DFT results

monoclinic PtSe₂O₅ (C2/c, No. 15) / r2SCAN+rVV10 / root-mean-square displacement of oxygen atoms along a at 298 K: 0.110 Å / RMS atomic displacement (O, b axis, 298 K): 0.119 Å / rms thermal displacement of O atoms parallel to c at 298 K: 0.130 Å
Zr2MoGe2 (P4/mbm) / BEEF-vdW / DOS within ~0.4 eV of EF: 0.397 states/eV per atom
zincblende ScP / HSE06+D3 / calculated minimum direct band gap: 2.38 eV / D_calc: 2.53 g/cm3 / E_compound − E_competing phases: 708 meV per atom [experimental value: ScP (Fm-3m): band gap = 1.1 eV (p to d gap), density = 3.364 g/cm³ (X-ray)]
Rb2LaHgF8 (P-1) / DFT (r2SCAN) / Js: 0.054 T
trigonal BaSbAsO₆ (P312, No. 149), 600 K / DFT (r2SCAN) / phonon thermal conductivity in the a direction inside one 100 nm grain: 4.0 W m⁻¹ K⁻¹ / κL along b in a single 100 nm grain: 4.0 W m⁻¹ K⁻¹ / single-grain lattice thermal conductivity κl (c axis, 100 nm grain): 1.7 W m⁻¹ K⁻¹
hexagonal MnMg₆As₂ (P6̄2m, No. 189), uniaxially strained by -0.75% along [0001] / DFT (LDA) / net spin moment: 0.38 μB per atom
tetragonal NiTlLiF₆ (P4₂nm, No. 102) / r2SCAN+U / mean Bader atomic volume of lithium: 3.1 Å3 / mean Bader atomic volume of thallium: 14.9 Å3 / mean Bader atomic volume of nickel: 8.8 Å3 / mean Bader atomic volume of fluorine: 14.0 Å3
trigonal SbBr₃ (P3̄1m, No. 162) / rVV10 / calculated lowest direct band-gap energy E_dir: 1.882 eV
rhombohedral Zn₅S₂SeTe₂ (R3m, No. 160), uniaxial strain ∥ [11̄00]: +1.5%, transverse dimensions constant / hybrid DFT (HSE06) / lowest ω_opt(Γ) (< 0 if imaginary): 35.25 1/cm
GaAlN2 (P3m1), Pm on Ga's site / r2SCAN with HSE06 band edges (remark: 4f levels left out) / (+/0) donor level above the valence band: 0.30 eV / (+/0) donor level below the conduction band: 3.91 eV
CaCo2As2 (I4/mmm) / DFT (r2SCAN) / average on-site force constant of Ca: 69 N/m / average on-site force constant of Co: 149 N/m / average on-site force constant of As: 177 N/m
tetragonal PtB(101) (I4/mmm, No. 139), terminated by Pt over B / DFT (r2SCAN) / surface energy γ: 1.86 J/m^2